First-principles data

Ba₂TiNbO₆ in P3̄m1, trigonal by PBEsol → volume of the conventional unit cell 147.8 Å³, number of formula units Z 1, volume per atom 14.78 Å³
MgV₂O₃ in I4/mmm, tetragonal by r²SCAN+U → unit cell volume (Z = 2) 118.6 Å³